r2SCAN gives SnY2Zn (P21/m) an electric field gradient (EFG) V_zz at zinc nuclei of 1.82 ×10²¹ V/m², an EFG asymmetry parameter η at the Zn site of 0.73, an abs(C_Q) for Zn of 5.37 MHz, a max. NQR freq. (Zn) of 1.48 MHz, an electric field gradient (EFG) V_zz at tin nuclei of 3.04 ×10²¹ V/m² and an EFG asymmetry parameter η at the Sn site of 0.85.
r2SCAN+rVV10 predicts that K2Na3P3Si (Pnma) has an electric field gradient (EFG) V_zz at silicon nuclei of 6.53 ×10²¹ V/m² and an EFG asymmetry parameter η at the Si site of 0.10.
r2SCAN predicts that Mg3ScZr2 (C2/m) has an electric field gradient (EFG) V_zz at scandium nuclei of -1.99 ×10²¹ V/m², an EFG asymmetry parameter η at the Sc site of 0.07, an abs(C_Q) for Sc of 10.6 MHz and a max. NQR freq. (Sc) of 2.26 MHz.
r2SCAN gives Ca2LaNi9 (R-3m) an electric field gradient (EFG) V_zz at calcium nuclei of 0.03 ×10²¹ V/m², an electric field gradient (EFG) V_zz at lanthanum nuclei of 9.70 ×10²¹ V/m², an EFG asymmetry parameter η at the La site of 0.00, an abs(C_Q) for La of 48.3 MHz and a max. NQR freq. (La) of 10.3 MHz.
r2SCAN gives AsNaO5Te (P-1) an electric field gradient (EFG) V_zz at sodium nuclei of -0.74 ×10²¹ V/m², an EFG asymmetry parameter η at the Na site of 0.91, an abs(C_Q) for Na of 1.87 MHz, a max. NQR freq. (Na) of 1.05 MHz, an electric field gradient (EFG) V_zz at arsenic nuclei of -8.89 ×10²¹ V/m² and an EFG asymmetry parameter η at the As site of 0.22.
r2SCAN predicts that Ba2Pt2Sn (Immm) has an electric field gradient (EFG) V_zz at barium nuclei of -12.5 ×10²¹ V/m², an EFG asymmetry parameter η at the Ba site of 0.51, an abs(C_Q) for Ba of 71.4 MHz, a max. NQR freq. (Ba) of 37.2 MHz, an electric field gradient (EFG) V_zz at tin nuclei of -7.03 ×10²¹ V/m² and an EFG asymmetry parameter η at the Sn site of 0.02.
r2SCAN+rVV10 gives BaRhSb (P21/c) an electric field gradient (EFG) V_zz at barium nuclei of -4.13 ×10²¹ V/m², an EFG asymmetry parameter η at the Ba site of 0.60, an abs(C_Q) for Ba of 23.6 MHz, a max. NQR freq. (Ba) of 12.5 MHz, an electric field gradient (EFG) V_zz at rhodium nuclei of 7.26 ×10²¹ V/m² and an EFG asymmetry parameter η at the Rh site of 0.98.
r2SCAN predicts that SrYRh6B4 (Pmmm) has an electric field gradient (EFG) V_zz at strontium nuclei of 17.8 ×10²¹ V/m², an EFG asymmetry parameter η at the Sr site of 0.07, an abs(C_Q) for Sr of 131 MHz, a max. NQR freq. (Sr) of 21.8 MHz, an electric field gradient (EFG) V_zz at yttrium nuclei of 11.7 ×10²¹ V/m² and an EFG asymmetry parameter η at the Y site of 0.14.
r2SCAN gives TlSO3Cl (R-3m) an electric field gradient (EFG) V_zz at sulfur nuclei of 6.92 ×10²¹ V/m², an EFG asymmetry parameter η at the S site of 0.00, an abs(C_Q) for S of 11.6 MHz, a max. NQR freq. (S) of 5.81 MHz, an electric field gradient (EFG) V_zz at chlorine nuclei of 27.9 ×10²¹ V/m² and an EFG asymmetry parameter η at the Cl site of 0.00.
r2SCAN predicts that AgInMg (P-6m2) has an electric field gradient (EFG) V_zz at magnesium nuclei of -0.16 ×10²¹ V/m², an EFG asymmetry parameter η at the Mg site of 0.00, an abs(C_Q) for Mg of 0.780 MHz, a max. NQR freq. (Mg) of 0.234 MHz, an electric field gradient (EFG) V_zz at silver nuclei of 6.12 ×10²¹ V/m² and an EFG asymmetry parameter η at the Ag site of 0.00.
r2SCAN+rVV10 predicts that In2GeTe6 (C2/c) has an electric field gradient (EFG) V_zz at indium nuclei of 11.5 ×10²¹ V/m², an EFG asymmetry parameter η at the In site of 0.66, an abs(C_Q) for In of 214 MHz, a max. NQR freq. (In) of 34.4 MHz, an electric field gradient (EFG) V_zz at germanium nuclei of -3.71 ×10²¹ V/m² and an EFG asymmetry parameter η at the Ge site of 0.29.
r2SCAN gives Cu6GaMn (P-6m2) an electric field gradient (EFG) V_zz at manganese nuclei of -0.67 ×10²¹ V/m², an EFG asymmetry parameter η at the Mn site of 0.91, an abs(C_Q) for Mn of 5.33 MHz, a max. NQR freq. (Mn) of 1.43 MHz, an electric field gradient (EFG) V_zz at gallium nuclei of -0.29 ×10²¹ V/m² and an EFG asymmetry parameter η at the Ga site of 0.18.
r2SCAN gives Cs4Ge2O7Zn (P-1) an electric field gradient (EFG) V_zz at zinc nuclei of 18.7 ×10²¹ V/m², an EFG asymmetry parameter η at the Zn site of 0.11, an abs(C_Q) for Zn of 55.1 MHz, a max. NQR freq. (Zn) of 16.5 MHz, an electric field gradient (EFG) V_zz at germanium nuclei of -10.1 ×10²¹ V/m² and an EFG asymmetry parameter η at the Ge site of 0.66.
r2SCAN+rVV10 predicts that PdSbTe4 (P2/m) has an electric field gradient (EFG) V_zz at palladium nuclei of 1.56 ×10²¹ V/m², an EFG asymmetry parameter η at the Pd site of 0.12, an abs(C_Q) for Pd of 24.9 MHz, a max. NQR freq. (Pd) of 7.45 MHz, an electric field gradient (EFG) V_zz at antimony nuclei of 5.31 ×10²¹ V/m² and an EFG asymmetry parameter η at the Sb site of 0.83.
r2SCAN+rVV10 gives C12H17NS (P21) an electric field gradient (EFG) V_zz at nitrogen nuclei of -9.88 ×10²¹ V/m², an EFG asymmetry parameter η at the N site of 0.20, an abs(C_Q) for N of 4.88 MHz, a max. NQR freq. (N) of 3.91 MHz, an electric field gradient (EFG) V_zz at sulfur nuclei of -24.9 ×10²¹ V/m² and an EFG asymmetry parameter η at the S site of 0.65.
r2SCAN gives Fe5Co6Al (Immm) an electric field gradient (EFG) V_zz at aluminum nuclei of -0.17 ×10²¹ V/m², an EFG asymmetry parameter η at the Al site of 0.47, an abs(C_Q) for Al of 0.598 MHz and a max. NQR freq. (Al) of 0.172 MHz.